## PbPtO4 (I41md)
TM results
conventional cell volume: 302.0 Å³
number of formula units Z: 4

## MoTi₂HfN₄ (#123)
MACE-MPA-0 (machine-learned potential) results
conventional cell volume: 83.46 Å³
number of atoms in the cell: 8
volume per atom: 10.43 Å³

## HgCd₅S₃Te₃ (#156)
DFT (PBE) results
conventional cell volume (Z = 1): 373.8 Å³

## GaRuLa (#62)
r2SCAN meta-GGA results
conventional cell volume (Z = 4): 246.6 Å³
volume per atom: 20.55 Å³

## Tl₃AsO₃ (#160)
r2SCAN meta-GGA results
conventional cell volume (hexagonal axes, 21 atoms): 441.4 Å³
volume per atom: 21.02 Å³

## Zr (zirconium) (#63)
PET-OMAD-S (machine-learned potential) results
conventional cell volume: 89.82 Å³
number of atoms in the cell: 4
volume per atom: 22.45 Å³

## Ca₃SiBr₂ (#71)
r²SCAN+rVV10 results
conventional cell volume: 340.6 Å³
number of formula units Z: 2
volume per atom: 28.38 Å³

## Sc2Mg2Ag2AuIn (P-4m2)
r2SCAN meta-GGA results
conventional cell volume (8 atoms): 155.4 Å³
volume per atom: 19.42 Å³